First-principles data

compound; symmetry; theory; theoretical band gap [eV]
TaRbCl₆; F4̄3m; HSE06; 3.85
PbGe₃Se₄; R3m; HSE06; 0.62
ZnLiKSe₂; I4̄m2; HSE06; 2.87
BeMg₂Se₃; Imm2; r2SCAN; 3.38